When CaTiTeO6 [P312, no. 149] is calculated with DFT-r2SCAN, the first-order pressure coefficient of the electronic gap is 15.6 meV/GPa, the calculated volume deformation potential of the band gap aV is -1.55 eV and the incompressibility K is 99.5 GPa. When Cu2HgO4 [I41/a, no. 88] is calculated with DFT-r2SCAN, the first-order pressure coefficient of the electronic gap is -0.5 meV/GPa, the calculated volume deformation potential of the band gap aV is 0.06 eV, the calculated derivative of the smallest direct gap with respect to ln V is -0.04 eV and the incompressibility K is 136 GPa.